At the r2SCAN+U level, Cr$_2$P$_3$O$_{12}$ (space group R$\bar{3}$c) shows an isochoric heat capacity (50 K) of 41 J/(mol K), an isochoric heat capacity (100 K) of 107 J/(mol K), an isochoric heat capacity (200 K) of 214 J/(mol K), an isochoric heat capacity (298 K) of 280 J/(mol K), an isochoric heat capacity (600 K) of 369 J/(mol K) and an isochoric heat capacity (1000 K) of 401 J/(mol K).
According to PBEsol+DMFT, the (001) face of Cu$_4$Ni$_5$ (space group I4/mmm) (film thickness 5.2 Å) has an electronic heat capacity coefficient γ of 159.66 mJ/(mol K²).